r²SCAN gives NaHg2O2I (P6222) a mean Bader effective charge QB of Na of 0.89 e, a mean Bader effective charge QB of Hg of 0.84 e, a mean Bader effective charge QB of O of -1.03 e and a mean Bader effective charge QB of I of -0.53 e.
r²SCAN+U gives Mn2ZrSnO6 (R3) a Mn 3d electron count per atom (filled states) of 5.2, a manganese 3d band centre (filled states only, valence band top at zero) of -2.20 eV, a Zr 4d electron count per atom (filled states) of 1.8, a zirconium 4d band centre (filled states only, valence band top at zero) of -4.26 eV, a Sn 5s electron count per atom (filled states) of 0.6 and a tin 5s band centre (filled states only, valence band top at zero) of -7.39 eV.
HSE06 predicts that Rb2MnI2Br4 (I4/mmm) has a magnitude of the largest Mn magnetic moment within atomic spheres of 3.83 μB, a magnitude of the largest I magnetic moment within atomic spheres of 0.18 μB and a magnitude of the largest Br magnetic moment within atomic spheres of 0.10 μB.
r²SCAN+rVV10 predicts that VS4At (P-1) has a V 3d electron count per atom (filled states) of 3.9, a V 3d-band center vs. EF (occupied states) of -2.22 eV, a S 3p electron count per atom (filled states) of 4.2, a S 3p-band center vs. EF (occupied states) of -3.82 eV, an At 6p electron count per atom (filled states) of 5.0 and an At 6p-band center vs. EF (occupied states) of -2.11 eV.
PBEsol gives Sc2AuZnSi2 (P-6m2) (on the lattice of La2AuZnSi2) a mean nearest-neighbor separation of 2.699 Å and an average nearest-neighbor distance at the 12-coordinate Sc site of 3.260 Å.
PBEsol gives GaAlPAs (P3m1) (+3% biaxial strain in the (0001) plane) a hole effective mass (harmonic mean over directions) of 0.333 m_e, a total energy per atom referenced to zero strain of 19.75 meV/atom and an avg. in-plane stress (+ = tension) of 4.807 GPa.
PBEsol predicts that the LuVO3 perovskite (001) surface (7.7 Å film) has an electronic density of states near the Fermi level (within about 0.2 eV) of 0.417 states/eV per atom, a spin polarisation in the vicinity of the Fermi level of 99.97 % and a maximum spin magnetic moment on a single atom of 1.556 μB.
rev-vdW-DF2 gives BiSb7O12 (P1) a ΔEf of -1.44 eV/atom.
vdW-DF gives CaSc2Rh3 (P4/mmm) a volume per atom of 18.6 Å3/atom.
r²SCAN gives YPt6Ga (P4/mmm) a L* value of 80, a CIELAB a* of 2, a color parameter b* of -3 and a C* value in CIELAB color space of 4.
LDA predicts that NpFe2 (Fd-3m) has a magnetization M of 0.22 μB/atom. Experiment gives it a saturation moment per atom of 0.867 μB (cubic Laves phase (MgCu2 type), magnetization).
r²SCAN predicts that Ti2VAlC (P4/mmm) has a shortest V–C bond length of 1.99 Å, a shortest Ti–C bond length of 2.09 Å and a shortest Ti–Al bond length of 2.89 Å.
HSE06 gives Ba2Fe2O5 (P4/mmm) a calculated energy band gap of 2.45 eV.
r²SCAN+rVV10 predicts that I4/mcm AgAuF4(110) on P31c Si3N4(10-10) has an interface separation energy of 2.68 J m⁻², a shortest interfacial contact distance of 1.57 Å and an interface dipole potential step ΔV of 0.37 eV.
r²SCAN+rVV10 predicts that I-42d CuAlTe2(001) on Pbca PdSe2(001) has an interface separation energy of 0.27 J m⁻², a shortest interfacial contact distance of 3.29 Å and an interface dipole potential step ΔV of 0.08 eV.
r²SCAN+U predicts that MgNiTi2O6 (R3) has an average nickel spin moment with its induced spin polarisation included of 2 μB.
r²SCAN+rVV10 gives the 237Np Mössbauer spectrum of K2UNp2Se6 (C2/m) a δ(Np) relative to NpAl2 of 21 mm/s.
r²SCAN+rVV10 gives InAl2BiSb2 (Imm2) (remark: with a line 88% as strong at 302 cm⁻¹) a ν (strongest IR line) of 293 cm-1.
r²SCAN gives Hg4STe3 (P-43m) a volume per atom of 33.1 Å3/atom.
MS2 predicts that tetragonal diiron boride has a ΔEf of -0.21 eV/atom. When Fe2B (I4/mcm) is measured, the formation enthalpy is -71.2 kJ/mol (tetragonal).
r²SCAN+rVV10 predicts that GaAlS3 (Cmc21) (at 600 K) has a lattice heat conductivity of 4.1 W m⁻¹ K⁻¹, a κL (isotopically pure) of 4.1 W m⁻¹ K⁻¹, a phonon thermal conductivity κph in grains of size 100 nm of 3.0 W m⁻¹ K⁻¹, a phonon thermal diffusivity of 2.0 mm²/s, an isochoric volumetric heat capacity of 2.04 MJ/(m³ K) and a heat-capacity-weighted anharmonic linewidth-to-frequency ratio in percent of 3.8.
r²SCAN+D4 gives rock-salt SrSe (Fm-3m) a rigidity modulus μ of the isotropic aggregate of 30.5 GPa, an isotropic Young's modulus of 74.9 GPa, an isotropic Poisson's ratio of 0.227, a second-order elastic constant C11 of 107 GPa, a second-order elastic constant C12 of 15.2 GPa and a second-order elastic constant C13 of 15.2 GPa.
r²SCAN predicts that NbMnGe (P-62m) has a magnetization M of 0.00 μB/atom.
r²SCAN+U gives MnVO4 (Cm) a maximum local moment m_max of 3.37 μB, a saturation magnetization of 0.00 T and an energy gain of the FM state over the most stable alternative spin configuration of -1.1 meV per magnetic atom.